DFT results

a Zr5Ge3(10-10)/InGaSb2(100) [zincblende (110)] stack was studied in r2SCAN+rVV10, where its shortest nearest-neighbor distance across the interface equals 2.90 Å and its interfacial dipole equals -0.43 eV.